First-principles data

[a dielectric-dependent hybrid+SOC] KTa0.25Nb0.75O3/KTa0.5Sb0.5O3 interface (substrate: KTa0.5Sb0.5O3(001)): hole barrier from the first layer into the second = 0.497 eV, calculated first layer's gap = 3.042 eV, calculated second layer's gap = 5.050 eV
[a dielectric-dependent hybrid+SOC] BiScO3/SrHfO3 interface (substrate: PbZr0.5Sn0.5O3(001)): hole barrier from the first layer into the second = 1.096 eV, calculated first layer's gap = 3.432 eV, calculated second layer's gap = 6.433 eV
[HSE06+SOC] AlGaAs (12.5% Al)/InAlP (50% In) interface (substrate: GaAs(110)): hole barrier from the first layer into the second = 0.682 eV, calculated first layer's gap = 1.441 eV, calculated second layer's gap = 2.168 eV
[a dielectric-dependent hybrid+SOC] K0.5Na0.5NbO3/KTa0.25Nb0.75O3 interface (substrate: K0.5Na0.5NbO3(001)): hole barrier from the first layer into the second = 0.0442 eV, calculated first layer's gap = 3.07 eV, calculated second layer's gap = 3.08 eV